[r2SCAN meta-GGA] La2CoRu3Ga4 (P-4m2): convex hull distance ΔE_hull = 70 meV atom⁻¹, cohesive energy of the solid = 4.73 eV per atom, electronic density of states at the Fermi level N(E_F) = 0.49 per eV per atom, unrenormalised electronic heat capacity coefficient = 11.5 mJ/(mol K²), calculated density = 8.23 g/cm3
[r2SCAN meta-GGA] Ta11Nb (Cmmm): convex hull distance ΔE_hull = 8 meV atom⁻¹, cohesive energy of the solid = 7.83 eV per atom, electronic density of states at the Fermi level N(E_F) = 1.25 per eV per atom, unrenormalised electronic heat capacity coefficient = 35.4 mJ/(mol K²), calculated density = 15.96 g/cm3, formation energy per atom including spin-orbit coupling = -0.002 eV per atom
[r2SCAN meta-GGA] CrBe12 (I4/mmm): convex hull distance ΔE_hull = 7 meV atom⁻¹, cohesive energy of the solid = 3.83 eV per atom, electronic density of states at the Fermi level N(E_F) = 0.19 per eV per atom, unrenormalised electronic heat capacity coefficient = 5.7 mJ/(mol K²), calculated density = 2.47 g/cm3 [measured: Sommerfeld coefficient 1.79 mJ/(mol K²), density 2.437 g/cm³ (X-ray density)]
[r2SCAN meta-GGA] WNiPd (Cmcm): convex hull distance ΔE_hull = 52 meV atom⁻¹, cohesive energy of the solid = 5.59 eV per atom, electronic density of states at the Fermi level N(E_F) = 0.60 per eV per atom, unrenormalised electronic heat capacity coefficient = 4.23 mJ/(mol K²), calculated density = 14.35 g/cm3, formation energy per atom including spin-orbit coupling = -0.006 eV per atom
[r2SCAN meta-GGA] Tb2Fe17N3 (R-3m): convex hull distance ΔE_hull = 111 meV atom⁻¹, electronic density of states at the Fermi level N(E_F) = 0.41 per eV per atom, unrenormalised electronic heat capacity coefficient = 21.3 mJ/(mol K²), calculated density = 7.92 g/cm3, μ_net without 4f moments = 44.35 μB per formula unit
[r2SCAN meta-GGA] Sc2PtAuGe2 (P3m1): convex hull distance ΔE_hull = 2 meV atom⁻¹, cohesive energy of the solid = 5.12 eV per atom, electronic density of states at the Fermi level N(E_F) = 0.28 per eV per atom, unrenormalised electronic heat capacity coefficient = 4.02 mJ/(mol K²), calculated density = 9.60 g/cm3, formation energy per atom including spin-orbit coupling = -0.975 eV per atom
[r2SCAN meta-GGA] LaPdAgAl2 (P4/nmm): convex hull distance ΔE_hull = 56 meV atom⁻¹, cohesive energy of the solid = 4.23 eV per atom, electronic density of states at the Fermi level N(E_F) = 0.64 per eV per atom, unrenormalised electronic heat capacity coefficient = 7.55 mJ/(mol K²), calculated density = 6.56 g/cm3
[r2SCAN meta-GGA] Fe3Co (P4/mmm): convex hull distance ΔE_hull = 5 meV atom⁻¹, cohesive energy of the solid = 4.81 eV per atom, electronic density of states at the Fermi level N(E_F) = 0.31 per eV per atom, unrenormalised electronic heat capacity coefficient = 2.92 mJ/(mol K²), calculated density = 8.21 g/cm3
[r2SCAN+rVV10] Pd2AuTe6 (P-31m): convex hull distance ΔE_hull = 6 meV atom⁻¹, cohesive energy of the solid = 3.33 eV per atom, electronic density of states at the Fermi level N(E_F) = 0.55 per eV per atom, unrenormalised electronic heat capacity coefficient = 11.70 mJ/(mol K²), calculated density = 8.72 g/cm3, formation energy per atom including spin-orbit coupling = -0.246 eV per atom
[r2SCAN meta-GGA] VFeCoSn (F-43m): convex hull distance ΔE_hull = 186 meV atom⁻¹, cohesive energy of the solid = 4.32 eV per atom, electronic density of states at the Fermi level N(E_F) = 0.47 per eV per atom, unrenormalised electronic heat capacity coefficient = 4.40 mJ/(mol K²), calculated density = 8.76 g/cm3, formation energy per atom including spin-orbit coupling = 0.013 eV per atom
[r2SCAN+U] Mn12O7F17 (P1): convex hull distance ΔE_hull = 54 meV atom⁻¹, electronic density of states at the Fermi level N(E_F) = 0.14 per eV per atom, unrenormalised electronic heat capacity coefficient = 12.2 mJ/(mol K²), calculated density = 4.32 g/cm3
[r2SCAN meta-GGA] VRh6Ga5 (Cmmm): convex hull distance ΔE_hull = 3 meV atom⁻¹, cohesive energy of the solid = 4.98 eV per atom, electronic density of states at the Fermi level N(E_F) = 0.32 per eV per atom, unrenormalised electronic heat capacity coefficient = 9.1 mJ/(mol K²), calculated density = 10.33 g/cm3
[r2SCAN meta-GGA] Ni2Cu3 (R-3m): convex hull distance ΔE_hull = 25 meV atom⁻¹, cohesive energy of the solid = 4.17 eV per atom, electronic density of states at the Fermi level N(E_F) = 0.85 per eV per atom, unrenormalised electronic heat capacity coefficient = 10.00 mJ/(mol K²), calculated density = 9.27 g/cm3
[r2SCAN meta-GGA] Sc6Pd2Si (P-62m): convex hull distance ΔE_hull = 92 meV atom⁻¹, cohesive energy of the solid = 4.70 eV per atom, electronic density of states at the Fermi level N(E_F) = 0.48 per eV per atom, unrenormalised electronic heat capacity coefficient = 10.08 mJ/(mol K²), calculated density = 4.59 g/cm3
[r2SCAN meta-GGA] NbVCoPt (Pmmm): convex hull distance ΔE_hull = 86 meV atom⁻¹, cohesive energy of the solid = 5.72 eV per atom, electronic density of states at the Fermi level N(E_F) = 0.63 per eV per atom, unrenormalised electronic heat capacity coefficient = 5.88 mJ/(mol K²), calculated density = 11.6 g/cm3, formation energy per atom including spin-orbit coupling = -0.350 eV per atom
[r2SCAN meta-GGA] Y2ScAgC (P4/mmm): convex hull distance ΔE_hull = 62 meV atom⁻¹, cohesive energy of the solid = 4.92 eV per atom, electronic density of states at the Fermi level N(E_F) = 0.69 per eV per atom, unrenormalised electronic heat capacity coefficient = 8.10 mJ/(mol K²), calculated density = 5.24 g/cm3
[r2SCAN+rVV10] CaInBi (Pnma): convex hull distance ΔE_hull = 66 meV atom⁻¹, cohesive energy of the solid = 3.07 eV per atom, electronic density of states at the Fermi level N(E_F) = 0.24 per eV per atom, unrenormalised electronic heat capacity coefficient = 1.71 mJ/(mol K²), calculated density = 6.54 g/cm3, formation energy per atom including spin-orbit coupling = -0.589 eV per atom
[r2SCAN+rVV10] Ba2In2Bi2P (C2/m): convex hull distance ΔE_hull = 65 meV atom⁻¹, cohesive energy of the solid = 3.36 eV per atom, electronic density of states at the Fermi level N(E_F) = 0.26 per eV per atom, unrenormalised electronic heat capacity coefficient = 4.34 mJ/(mol K²), calculated density = 6.92 g/cm3, formation energy per atom including spin-orbit coupling = -0.740 eV per atom
[r2SCAN meta-GGA] ScAgAuGa (F-43m): convex hull distance ΔE_hull = 121 meV atom⁻¹, cohesive energy of the solid = 3.77 eV per atom, electronic density of states at the Fermi level N(E_F) = 0.34 per eV per atom, unrenormalised electronic heat capacity coefficient = 3.20 mJ/(mol K²), calculated density = 9.93 g/cm3, formation energy per atom including spin-orbit coupling = -0.496 eV per atom
[r2SCAN meta-GGA] SrMnGe2 (P2_1/m): convex hull distance ΔE_hull = 84 meV atom⁻¹, cohesive energy of the solid = 3.65 eV per atom, electronic density of states at the Fermi level N(E_F) = 0.33 per eV per atom, unrenormalised electronic heat capacity coefficient = 3.08 mJ/(mol K²), calculated density = 5.35 g/cm3
[r2SCAN meta-GGA] Y2Pd3In5 (Cmc2_1): convex hull distance ΔE_hull = 15 meV atom⁻¹, cohesive energy of the solid = 3.98 eV per atom, electronic density of states at the Fermi level N(E_F) = 0.44 per eV per atom, unrenormalised electronic heat capacity coefficient = 10.4 mJ/(mol K²), calculated density = 8.28 g/cm3
[r2SCAN meta-GGA] Mg5ZnSn4 (P4/mmm): convex hull distance ΔE_hull = 167 meV atom⁻¹, cohesive energy of the solid = 2.34 eV per atom, electronic density of states at the Fermi level N(E_F) = 0.41 per eV per atom, unrenormalised electronic heat capacity coefficient = 9.7 mJ/(mol K²), calculated density = 4.89 g/cm3, formation energy per atom including spin-orbit coupling = -0.032 eV per atom
[r2SCAN meta-GGA] La2IrZn2 (C2/m): convex hull distance ΔE_hull = 24 meV atom⁻¹, cohesive energy of the solid = 4.13 eV per atom, electronic density of states at the Fermi level N(E_F) = 0.66 per eV per atom, unrenormalised electronic heat capacity coefficient = 7.80 mJ/(mol K²), calculated density = 8.39 g/cm3, formation energy per atom including spin-orbit coupling = -0.539 eV per atom
[r2SCAN meta-GGA] Pd2ZrAl (P4/mmm): convex hull distance ΔE_hull = 66 meV atom⁻¹, cohesive energy of the solid = 5.16 eV per atom, electronic density of states at the Fermi level N(E_F) = 0.48 per eV per atom, unrenormalised electronic heat capacity coefficient = 4.56 mJ/(mol K²), calculated density = 8.54 g/cm3
[r2SCAN meta-GGA] CrAu14Sn (Amm2): convex hull distance ΔE_hull = 37 meV atom⁻¹, cohesive energy of the solid = 3.42 eV per atom, electronic density of states at the Fermi level N(E_F) = 0.33 per eV per atom, unrenormalised electronic heat capacity coefficient = 12.3 mJ/(mol K²), calculated density = 17.13 g/cm3, formation energy per atom including spin-orbit coupling = -0.004 eV per atom
[r2SCAN meta-GGA] Y4IrPd2 (R-3m): convex hull distance ΔE_hull = 77 meV atom⁻¹, cohesive energy of the solid = 5.32 eV per atom, electronic density of states at the Fermi level N(E_F) = 0.40 per eV per atom, unrenormalised electronic heat capacity coefficient = 6.58 mJ/(mol K²), calculated density = 7.64 g/cm3, formation energy per atom including spin-orbit coupling = -0.770 eV per atom
[r2SCAN meta-GGA] Rb2MgZn3F12 (R-3m): convex hull distance ΔE_hull = 14 meV atom⁻¹, cohesive energy of the solid = 3.65 eV per atom, electronic density of states at the Fermi level N(E_F) = 0.27 per eV per atom, unrenormalised electronic heat capacity coefficient = 11.3 mJ/(mol K²), calculated density = 3.87 g/cm3
[r2SCAN meta-GGA] Ca4Ag2Au (R-3m): convex hull distance ΔE_hull = 84 meV atom⁻¹, cohesive energy of the solid = 2.87 eV per atom, electronic density of states at the Fermi level N(E_F) = 0.92 per eV per atom, unrenormalised electronic heat capacity coefficient = 15.19 mJ/(mol K²), calculated density = 4.89 g/cm3, formation energy per atom including spin-orbit coupling = -0.379 eV per atom
[r2SCAN meta-GGA] Sc4Zn2Ga5 (P2/m): convex hull distance ΔE_hull = 128 meV atom⁻¹, cohesive energy of the solid = 3.53 eV per atom, electronic density of states at the Fermi level N(E_F) = 0.64 per eV per atom, unrenormalised electronic heat capacity coefficient = 16.5 mJ/(mol K²), calculated density = 5.55 g/cm3
[r2SCAN+rVV10] BaYPdSe3 (P2_1/m): convex hull distance ΔE_hull = 54 meV atom⁻¹, cohesive energy of the solid = 4.96 eV per atom, electronic density of states at the Fermi level N(E_F) = 0.23 per eV per atom, unrenormalised electronic heat capacity coefficient = 3.30 mJ/(mol K²), calculated density = 5.79 g/cm3
[r2SCAN+rVV10] La4Ni3Sb8 (I-42m): convex hull distance ΔE_hull = 15 meV atom⁻¹, cohesive energy of the solid = 4.51 eV per atom, electronic density of states at the Fermi level N(E_F) = 0.52 per eV per atom, unrenormalised electronic heat capacity coefficient = 18.6 mJ/(mol K²), calculated density = 7.35 g/cm3, formation energy per atom including spin-orbit coupling = -0.912 eV per atom
[r2SCAN meta-GGA] Ag6Sn (R-3m): convex hull distance ΔE_hull = 37 meV atom⁻¹, cohesive energy of the solid = 2.89 eV per atom, electronic density of states at the Fermi level N(E_F) = 0.25 per eV per atom, unrenormalised electronic heat capacity coefficient = 4.20 mJ/(mol K²), calculated density = 9.97 g/cm3, formation energy per atom including spin-orbit coupling = 0.039 eV per atom